Computed values

r2SCAN run on VMnFeCo in F4̄3m finished: R(450 nm) = 56 %, R(550 nm) = 57 %, R(633 nm) = 56 %, R(650 nm) = 55 %
r2SCAN run on BaCu₂GaAl₂ in Cmcm finished: R(450 nm) = 57 %, R(550 nm) = 58 %, R(633 nm) = 59 %, R(650 nm) = 58 %